[r2SCAN+U] Ac2FeCrO6 (P4/mmm): total spin moment = 0.00 μB/formula unit
[r2SCAN+rVV10] YTc2Si2 (I4/mmm) (remark: the magnetic order is undecided): total spin moment = 0.43 μB/formula unit
[r2SCAN] BaSr2Ag3P3 (P63/mcm): total spin moment = 0.00 μB/formula unit
[r2SCAN] LaUS2 (R-3m): total spin moment = 3.02 μB/formula unit
[LDA] CrFe2Ni9 (P4/mmm): total spin moment = 11.05 μB/formula unit
[r2SCAN] Sc2IrO5 (P-1) (remark: the magnetic order is undecided): total spin moment = 1.00 μB/formula unit
[r2SCAN+rVV10] LiSr4B3N6 (Im-3m): total spin moment = 0.00 μB/formula unit
[TPSS] Pt2CoNi4Al7 (Pm) (remark: another spin order may be lower): total spin moment = 0.69 μB/formula unit